Computed values

| formula | space group | functional | unit-cell volume (20 atoms) [Å³] | volume per atom [Å³] |
|---|---|---|---|---|
| Mo5Ru3Ni2 | Cm | GGA-PBEsol | 275.6 | 13.78 |